First-principles data

When Ag3F4 (space group I4/mmm) is calculated with r2SCAN meta-GGA, the interband imaginary permittivity ε″ at 0.5 eV is 12, the interband imaginary permittivity ε″ at 0.75 eV is 2.8, the interband imaginary permittivity ε″ at 1 eV is 1.3, the interband imaginary permittivity ε″ at 1.25 eV is 0.86, the interband imaginary permittivity ε″ at 1.5 eV is 0.39 and the interband imaginary permittivity ε″ at 2 eV is 0.09. We ran r2SCAN meta-GGA on tetragonal lanthanum copper gallium germanide La2Cu3GaGe4 (space group P-4m2) and found that its electronic density of states near the Fermi level (within about 0.4 eV) is 0.255 states/eV per atom.